First-principles data

W$_2$PbBaO$_6$ (Fm-3m)
functional: AM05
conventional cell volume: 512.8 Å³
number of formula units Z: 4

YbMn$_2$SbBi (P3m1)
functional: DFT-PBEsol
unit cell volume: 122.6 Å³
number of atoms in the cell: 5

PbLi$_2$I$_4$ (C2/m)
functional: DFT (r2SCAN)
unit cell volume (14 atoms): 537.2 Å³
volume per atom: 38.37 Å³

InAg$_3$Mg$_4$ (P4/mmm)
functional: DFT-PBEsol
conventional cell volume (Z = 1): 149.7 Å³
volume per atom: 18.71 Å³

Zn$_4$CdS$_2$Se$_3$ (R3m)
functional: DFT (r2SCAN)
volume of the conventional unit cell (hexagonal axes): 677.5 Å³
number of formula units Z: 3

AlFeLa$_2$O$_6$ (P4/mmm)
functional: DFT-PBEsol
unit cell volume (10 atoms): 108.6 Å³

Ti$_2$PbSrO$_6$ (P4/mmm)
functional: MACE-MPA-0 (machine-learned potential)
conventional cell volume (10 atoms): 124.0 Å³

BeCN2 (I-42d)
functional: DFT (r2SCAN)
cell volume: 301.4 Å³
number of formula units Z: 8

B20 cobalt monogermanide (P2$_1$3)
functional: r2SCAN+rVV10
unit cell volume: 95.80 Å³
number of formula units Z: 4
volume per atom: 11.97 Å³

Co$_4$TaTi$_3$Ge$_4$ (Pmm2)
functional: MACE-MPA-0 (machine-learned potential)
unit cell volume: 166.8 Å³
number of formula units Z: 1

LiK$_3$S$_2$ (R32)
functional: r2SCAN+rVV10
unit cell volume (hexagonal axes): 542.2 Å³
number of atoms in the cell: 18

chromium(IV) oxide (CrO$_2$) (Pmmn)
functional: r2SCAN+rVV10
volume of the unit cell (6 atoms): 61.86 Å³

InCd$_2$NaSe$_2$S$_2$ (Fmm2)
functional: DFT (r2SCAN)
unit cell volume (Z = 4): 886.6 Å³

B2 IrLu (Pm-3m)
functional: MS2
cell volume V: 36.17 Å³
number of atoms in the cell: 2

AlScN$_2$ (I4$_1$/amd)
functional: PET-OMat-S (machine-learned potential)
cell volume V: 162.3 Å³
number of atoms in the cell: 16

SnZn$_2$S$_4$ (Imma)
functional: r2SCAN+rVV10
volume of the conventional unit cell: 553.8 Å³
number of atoms in the cell: 28
volume per atom: 19.78 Å³